- In2Sc4N in No. 139: SOGGA conventional cell volume (Z = 2) 279.8 Å³
- PdLiCsO2 in No. 12: HISS cell volume (Z = 4) 365.5 Å³, volume per atom 18.27 Å³
- Nb2HfCN2 in No. 107: PET-OMAD-S (machine-learned potential) unit cell volume 132.6 Å³, number of atoms in the cell 12, volume per atom 11.05 Å³
- Cs2HF2I in No. 127: r2SCAN+rVV10 unit cell volume 324.7 Å³, number of formula units Z 2
- AlIn5P6 in No. 6: PBE conventional cell volume 304.8 Å³, number of formula units Z 1
- SrSnZnSb2 in Cmc21: HSE03 volume of the unit cell 596.2 Å³, number of formula units Z 4
- SnLi3 in No. 166: r2SCAN conventional cell volume (hexagonal axes) 430.8 Å³, number of atoms in the cell 24
- germanium dioxide in No. 141: PBEsol cell volume 126.2 Å³, number of atoms in the cell 12, volume per atom 10.51 Å³
- gallium vanadate in No. 20: r2SCAN+D4 unit cell volume (Z = 4) 391.7 Å³
- RhNdGe2 in No. 63: r2SCAN unit cell volume 320.0 Å³, number of formula units Z 4
- NbZrSi2As2 in No. 99: rev-vdW-DF2 unit-cell volume (Z = 1) 103.7 Å³, volume per atom 17.29 Å³
- CdZnS2 in R3m: PBE cell volume (hexagonal axes) 276.6 Å³, number of atoms in the cell 12
- PuCs5O6 in No. 12: r2SCAN unit cell volume (24 atoms) 564.5 Å³
- InSi2Bi in No. 122: r2SCAN+rVV10 volume of the conventional unit cell (16 atoms) 460.0 Å³
- AgLaCaTe3 in No. 11: PET-OMat-S (machine-learned potential) unit cell volume 383.7 Å³, number of atoms in the cell 12
- AlSi3 in No. 160: r2SCAN volume of the unit cell (hexagonal axes) 257.3 Å³, number of formula units Z 3
- WMo3Ti2C3 in No. 156: HSE12s+SOC volume of the unit cell 110.0 Å³, number of atoms in the cell 9
- H3AlS3 in No. 19: PBE+D3(BJ) unit cell volume (Z = 4) 380.5 Å³
- WPtSe4 in No. 12: r2SCAN+rVV10 unit-cell volume 1534 Å³, number of atoms in the cell 72
- LuYTa2O8 in P2: MACE-MPA-0+D3(BJ) (machine-learned potential) cell volume V 145.4 Å³, number of formula units Z 1
- Al2CuNi in No. 44: MACE-MPA-0 (machine-learned potential) volume of the unit cell (8 atoms) 103.3 Å³
- Ga2InN3 in No. 44: GFN1-xTB (tight binding) cell volume 169.4 Å³, number of atoms in the cell 12
- Bi2Tl in No. 191: LDA unit cell volume 88.56 Å³, number of formula units Z 1, volume per atom 29.52 Å³
- Ti3RePt2 in P4/mmm: r2SCAN+rVV10 cell volume V 91.65 Å³, number of formula units Z 1, volume per atom 15.27 Å³
- RuCoNa2O4 in No. 12: PET-OMat-S (machine-learned potential) conventional cell volume (16 atoms) 177.1 Å³
- Mn6Ca3NaO16 in No. 8: r2SCAN volume of the unit cell 593.3 Å³, number of formula units Z 2
- SnPt8 in No. 162: r2SCAN cell volume 141.4 Å³, number of formula units Z 1
- Sc2Se2Te in No. 160: LDA unit cell volume (hexagonal axes) 359.5 Å³, number of formula units Z 3
- HfNbMn4 in F-43m: r2SCAN volume of the conventional unit cell 372.0 Å³, number of atoms in the cell 24
- Sc2Mg3Co3 in R-3m: r2SCAN unit cell volume (hexagonal axes) 404.9 Å³, number of atoms in the cell 24, volume per atom 16.87 Å³
- HgAg2GeSe3S in No. 8: HSE06+D3 cell volume 392.0 Å³, number of formula units Z 2, volume per atom 24.50 Å³
- GaAuSeTe in No. 160: PET-OMAD-S (machine-learned potential) unit cell volume (hexagonal axes, 12 atoms) 326.0 Å³, volume per atom 27.17 Å³